Na2PaPuSe4 [P2/m] by r2SCAN+rVV10 → magnitude of the spin contribution to the protactinium magnetic moment in the presence of SOC 1.12 Bohr magnetons, magnitude of the spin contribution to the plutonium magnetic moment in the presence of SOC 4.84 Bohr magnetons, net spin moment with SOC 6.77 μB per formula unit
AcRhSnO6 [P-31c] by r2SCAN → magnitude of the spin contribution to the rhodium magnetic moment in the presence of SOC 0.92 Bohr magnetons, net spin moment with SOC 1.98 μB per formula unit
CaMnIrGe2 [I-4m2] by r2SCAN → magnitude of the spin contribution to the manganese magnetic moment in the presence of SOC 3.43 Bohr magnetons